DFT results

Crystal  Space group  Functional  EFG tensor eigenvalue V_zz for Cs [×10²¹ V/m²]  (V_xx − V_yy)/V_zz at the Cs site  Magnitude of e²qQ/h at the Cs site [MHz]  Cs NQR frequency ν_NQR (highest line) [MHz]  EFG tensor eigenvalue V_zz for Na [×10²¹ V/m²]  (V_xx − V_yy)/V_zz at the Na site
CsNaNpF6  P-31c  r2SCAN+U  -3.91  0.00  0.325  0.070  0.18  0.00